First-principles data

Compound & Symmetry & Method & ν$_H$ & Longitudinal sound velocity v$_l$ (polycrystalline) [km/s] & Speed of sound (shear waves, polycrystal) [km/s] & θ$_D$ from elastic constants [K] \\
\hline
cubic NaSrZnBi & No. 216 & PET-MAD-S 1.6 (machine-learned potential) & 0.335 & 2.709 & 1.350 & 145.2 \\
cubic YZrIn$_4$ & No. 216 & HSE06 & 0.249 & 4.346 & 2.513 & 289.9 \\
La6YSe8 & Fm-3m & HSE06 & 0.265 & 4.366 & 2.469 & 264.5 \\
Cu2SbTe & Amm2 & PBEsol & 0.316 & 3.519 & 1.824 & 222.9 \\
cubic Ba$_2$TiTaO$_6$ & No. 225 & HSE06 & 0.258 & 6.545 & 3.740 & 524.2 \\